DFT results

When GaAl2C (space group P63/mmc) is calculated with r2SCAN, the plasma energy is 5.6 eV, the root mean square Fermi speed is 1.05 ×10⁶ m/s, the coupling weighted logarithmic mean phonon energy is 11 meV, the coupling weighted root mean square phonon energy is 19 meV, the lambda times mean square phonon energy is 240 meV² and the phonon energy below which half of lambda lies is 8.6 meV. When Y2Au (space group Pnma) is calculated with PBEsol+SOC, the plasma energy is 2.2 eV, the root mean square Fermi speed is 0.23 ×10⁶ m/s, the states of both spins at Fermi level is 0.94 per eV per atom, the electron phonon coupling lambda is 0.45, the transport electron phonon coupling is 0.45 and the phonon energy below which half of the transport coupling lies is 11 meV.